{"compound": "CuAlGeSe4", "space_group": "I-4", "method": "r2SCAN + SOC", "remark": "The undoped crystal's own electrons and holes change the coefficient by 10 μV/K or more up to 10¹⁸ per cm³ at 900 K, and the second set's often at heavier doping and lower temperature too. Those values hang on the gap, and on giving electrons and holes the same relaxation time. r2SCAN usually makes a gap too narrow. HSE06 gives these bands a gap of 1.95 eV", "undoped Seebeck coefficient with scattering by density of states (600 K) [μV/K]": -924, "undoped Seebeck coefficient with scattering by density of states (900 K) [μV/K]": -652}
{"compound": "FeB-type HfSi", "method": "HSE06 + SOC", "undoped Seebeck coefficient with scattering by density of states (300 K) [μV/K]": -13, "undoped Seebeck coefficient with scattering by density of states (600 K) [μV/K]": -20, "undoped Seebeck coefficient with scattering by density of states (900 K) [μV/K]": -23}
{"compound": "CaAgSb", "space_group": "Pnma", "method": "HSE06 + SOC", "undoped Seebeck coefficient with scattering by density of states (300 K) [μV/K]": 548, "undoped Seebeck coefficient with scattering by density of states (600 K) [μV/K]": 283, "undoped Seebeck coefficient with scattering by density of states (900 K) [μV/K]": 193}
{"compound": "Ge", "space_group": "P4_32_12", "method": "r2SCAN + SOC", "remark": "The undoped crystal's own electrons and holes change the coefficient by 10 μV/K or more up to 10¹⁸ per cm³ at 600 K and up to 10¹⁹ at 900 K, and the second set's often at heavier doping and lower temperature too. Those values hang on the gap, and on giving electrons and holes the same relaxation time. r2SCAN usually makes a gap too narrow. HSE06 gives these bands a gap of 0.93 eV", "undoped Seebeck coefficient with scattering by density of states (600 K) [μV/K]": -567, "undoped Seebeck coefficient with scattering by density of states (900 K) [μV/K]": -375}
{"compound": "BiScTe3", "space_group": "R3m", "method": "HSE06 + SOC", "undoped Seebeck coefficient with scattering by density of states (300 K) [μV/K]": 25, "undoped Seebeck coefficient with scattering by density of states (600 K) [μV/K]": 22}